Simulation summary

Crystal & Space group & Theory & Maximum longitudinal piezoelectric coefficient d_33 [pC/N] & Maximum longitudinal piezoelectric constant e_33 [C/m2] & max. clamped-film piezoelectric constant e31,f [C/m2] & Hydrostatic piezoelectric charge coefficient [pC/N] & Lowest principal piezoelectric d coefficient (E ∥ polar axis) [pC/N] & Maximum shear piezoelectric coefficient [pC/N] \\
\hline
Al3CrO6 & R3, No. 146 & r2SCAN meta-GGA & 1.4 & 0.50 & 0.31 & 1.29 & 0.2 & 2.5 \\